Task: estimate the r²SCAN result for BaPtCd2 (space group Cmcm).
Answer: density of states at the Fermi level 0.49 per eV per atom

Q: What does r²SCAN+U give for AgNiF3 (space group Pnma) (for T = 300 K)?
A: The 50% thermal conductivity accumulation frequency is 50 cm⁻¹ and the 90% thermal conductivity accumulation frequency is 336 cm⁻¹.

Q: What does r²SCAN+rVV10 give for Ca2MgAs2 (space group Cmc2_1) (for T = 600 K)?
A: The a-axis phonon thermal conductivity κph is 2.1 W m⁻¹ K⁻¹, the lattice thermal conductivity along the b axis is 1.3 W m⁻¹ K⁻¹ and the lattice thermal conductivity κl in the c direction is 1.5 W m⁻¹ K⁻¹.

Q: What does r²SCAN give for Ga on Zr's site next to a vacancy of O in monoclinic ZrO2 (space group P21/c)?
A: The complex binding energy (> 0 is attractive) for Ga_Zr[0] + V_O[2+] ⇌ (Ga_Zr–V_O)[2+] is 0.88 eV, the complex binding energy (> 0 is attractive) for Ga_Zr[-] + V_O[2+] ⇌ (Ga_Zr–V_O)[+] is 1.17 eV, the complex binding energy (> 0 is attractive) for Ga_Zr[-] + V_O[0] ⇌ (Ga_Zr–V_O)[-] is 1.41 eV and the complex binding energy (> 0 is attractive) for Ga_Zr[-] + V_O[-] ⇌ (Ga_Zr–V_O)[2-] is 1.31 eV.